- monoclinic Y4GaPS2 (P2/m, #10): r²SCAN unit cell volume 182.7 Å³, number of atoms in the cell 8
- triclinic Hf2MoO7 (P-1, #2): r2SCAN+rVV10 unit cell volume 235.6 Å³, number of formula units Z 2, volume per atom 11.78 Å³
- YAlC (Cmcm): r²SCAN unit cell volume 196.7 Å³, number of atoms in the cell 12
- Ga5InN6 (P2/m): GGA-PBEsol unit cell volume 119.6 Å³, number of atoms in the cell 12, volume per atom 9.966 Å³
- zinc-blende BeS: PET-OMat-S+D3(BJ) (machine-learned potential) unit cell volume 111.8 Å³, number of formula units Z 4
- trigonal Ir3Be2Al (P-3m1, #164): r²SCAN unit cell volume 70.50 Å³, number of formula units Z 1, volume per atom 11.75 Å³
- orthorhombic Sr10Sb2Te7 (Cmcm, #63): r2SCAN+rVV10 unit cell volume (76 atoms) 2912 Å³, volume per atom 38.31 Å³
- orthorhombic CrB (Cmcm, #63): PET-OMat-S (machine-learned potential) unit cell volume (Z = 4) 66.66 Å³
- tetragonal LuSc2ZnN (P4/mmm, #123): PBEsol+U+D3(BJ) unit cell volume 83.97 Å³, number of formula units Z 1
- cubic IrCoAl2 (Fm-3m, #225): GGA-PBEsol unit cell volume 198.9 Å³, number of atoms in the cell 16, volume per atom 12.43 Å³
- TiMo2Cu (P4mm): EAM (force field) (remark: doubtful: it relaxed to a cell whose proportions differ from the given one's by over 8%) unit cell volume 61.28 Å³, number of formula units Z 1
- orthorhombic Pb3MgS4 (Pmm2, #25): PET-OMat-S (machine-learned potential) unit cell volume 206.0 Å³, number of atoms in the cell 8
- rhombohedral Li2PdBr6 (R-3, #148): BEEF-vdW unit cell volume (hexagonal axes) 747.1 Å³, number of formula units Z 3, volume per atom 27.67 Å³
- orthorhombic Ca2CdSbBi (Cmc21, #36): r²SCAN unit cell volume (Z = 4) 611.7 Å³, volume per atom 30.58 Å³
- monoclinic CaGe4O9 (C2, #5): DFT-LDA unit cell volume (Z = 2) 325.9 Å³
- C15H10BBrF2N2 (P-1): r2SCAN+rVV10 unit cell volume 637.4 Å³, number of formula units Z 2